Computed values

Formula  Space group  Method  Remark  Result
NaAlSi  Pnma, orthorhombic  LAK  -  magnetic moment 0.00 μB/formula unit
NiTiB6N6F6  P312  r²SCAN  the magnetic order is undecided  net magnetic moment per f.u. 2.0 μB
UAsSe  I4/mmm, tetragonal  HSE06  another spin order may be lower  total magnetic moment 2.54 μB per formula unit
IrCo$_{12}$Ga$_3$  P4/mmm, tetragonal  r²SCAN  another spin order may be lower  magnetic moment 20.36 μB/formula unit
CoRu  Pmm2, orthorhombic  PBEsol  -  total magnetic moment 0.46 μB per formula unit
Y$_3$ScO  Pm$\bar{3}$m, cubic  r2SCAN+rVV10  -  net magnetic moment per f.u. 0.00 μB
CuMnS$_2$  R3m, rhombohedral  r²SCAN  -  magnetic moment per formula unit 0.00 μB
Pt$_4$NiAu  P4/mmm, tetragonal  PBEsol  -  magnetic moment 1.34 μB/formula unit
HfP$_2$Se$_6$  P$\bar{3}$1c, trigonal  r2SCAN+rVV10  -  magnetic moment 0.00 μB/formula unit
Na$_2$NiAlF$_7$  Imma, orthorhombic  optB88-vdW  other calculations of this phase find no net moment  total moment μ$_{tot}$ 2.00 μB per formula unit
VCo2Al  Fm-3m  r²SCAN  -  total spin moment 2.0 μB/formula unit
Li$_2$NiSnO$_4$  I$\bar{4}$m2, tetragonal  r²SCAN  -  magnetic moment per formula unit 0.00 μB
tetragonal scheelite BiVO$_4$  I4$_1$/a, tetragonal  r2SCAN+U  -  total magnetic moment per formula unit 0.00 μB
TaOI2  C2/m  r2SCAN+rVV10  -  magnetic moment 0.00 μB/formula unit
K$_3$Li$_2$Ti$_2$F$_{11}$  Pmma, orthorhombic  r2SCAN+U  the magnetic order is undecided  magnetic moment 1.00 μB/formula unit
Mn$_2$FeAl$_3$  P4/mmm, tetragonal  r²SCAN  -  total spin moment per formula unit 2.98 μB
RaTaO$_3$  Pm$\bar{3}$m, cubic  r²SCAN  -  net magnetic moment 0.00 μB per formula unit
TaCr$_2$S$_6$  C2/m, monoclinic  HSE06  other calculations of this phase find no net moment  magnetic moment per formula unit 5.17 μB
ScIrAs  Pnma, orthorhombic  r²SCAN  -  net magnetic moment 0.00 μB per formula unit
Co$_4$Sn$_3$Sb$_6$S$_3$  R$\bar{3}$, rhombohedral  r²SCAN  -  total magnetic moment per formula unit 0.00 μB
UGeTe  I4/mmm, tetragonal  HSE06  other calculations of this phase find no net moment  magnetic moment 2.01 μB per formula unit
MgNi2O4  Pbcm  r2SCAN+U  -  magnetic moment 2.00 μB per formula unit
Mg$_5$Ni$_3$Sb  C2, monoclinic  r²SCAN  -  total magnetic moment per formula unit 0.00 μB
NdBiTeO$_6$  P2$_1$2$_1$2$_1$, orthorhombic  r²SCAN  4f moments left out  total spin moment 0.00 μB per formula unit